{"compound": "HoIr", "space_group": "Pm-3m", "method": "revTPSS", "unit cell volume [Å³]": 38.16, "number of formula units Z": 1}
{"compound": "Ba3Mg2In7", "space_group": "R-3m", "method": "PET-OMat-S (machine-learned potential)", "unit cell volume (hexagonal axes, Z = 3) [Å³]": 1096}
{"compound": "AlFeMn7Ta3", "space_group": "P3m1", "method": "DFT-PBEsol", "unit cell volume [Å³]": 148.5, "number of atoms in the cell": 12}
{"compound": "BaPtZnGa", "space_group": "R3m", "method": "DFT-r2SCAN", "unit cell volume (hexagonal axes, Z = 3) [Å³]": 293.6}